Simulation summary

| Crystal | Space group | Method | Result | measured |
|---|---|---|---|---|
| defect chalcopyrite CdGa2S4 | I-4 | PET-OMAD-S (machine-learned potential) | lowest optical phonon at the zone centre (negative if imaginary) 81.34 cm⁻¹; mean linear thermal expansion coefficient at 300 K 7.330 10⁻⁶/K; mean Grüneisen parameter at 300 K 0.527; heat capacity at constant pressure at 300 K 158.06 J/(mol K); entropy at 298.15 K 215.11 J/(mol K) | heat capacity 162 J/(mol K) (300 K), standard entropy 226.1 J/(mol K) (298 K, heat capacity integration) |
| Sr3AlO | Pm-3m, no. 221 | PET-OMAD-S (machine-learned potential) | lowest optical phonon at the zone centre (negative if imaginary) 81.23 cm⁻¹; mean linear thermal expansion coefficient at 300 K 15.54 10⁻⁶/K; mean Grüneisen parameter at 300 K 1.310; heat capacity at constant pressure at 300 K 120.60 J/(mol K); entropy at 298.15 K 186.55 J/(mol K) | - |
| ordered PtS0.5Se0.5 | P-4m2, no. 115 | r²SCAN | lowest optical phonon at the zone centre (negative if imaginary) 98.97 cm⁻¹; mean linear thermal expansion coefficient at 300 K 4.119 10⁻⁶/K; thermal expansion coefficient across the c axis at 300 K 3.280 10⁻⁶/K; thermal expansion coefficient along the c axis at 300 K 5.797 10⁻⁶/K; mean Grüneisen parameter at 300 K 0.812; heat capacity at constant pressure at 300 K 45.22 J/(mol K) | - |
| SbInSe2 | R-3m, no. 166 | PET-OMAD-S (machine-learned potential) | lowest optical phonon at the zone centre (negative if imaginary) 64.09 cm⁻¹; mean linear thermal expansion coefficient at 300 K 11.88 10⁻⁶/K; mean Grüneisen parameter at 300 K 1.142; heat capacity at constant pressure at 300 K 99.16 J/(mol K); entropy at 298.15 K 189.56 J/(mol K) | - |